Computed values

A neutral H vacancy in Cs3H2F (space group P-3m1) (24-atom cell, from the pure elements) was studied in SevenNet-l3i5 (machine-learned potential), where its defect formation energy equals 0.0 eV.
Within BLYP, BaCa<sub>2</sub>CuSi<sub>2</sub>O<sub>8</sub> (space group No. 164) (remark: doubtful: the run may have ended in a false, metastable or unconverged electronic or spin state) is found to have an electronic density of states near the Fermi level (within about 0.4 eV) of 0.325 states/eV per atom and a largest atomic spin magnetic moment of 0.000 μB.